We ran r2SCAN+rVV10 on tetragonal TiPd₃ (1 0 0) (I4/mmm) (9.7 Å thick layer) and found that its density of states within about 0.2 eV of the Fermi level is 0.584 states/eV per atom.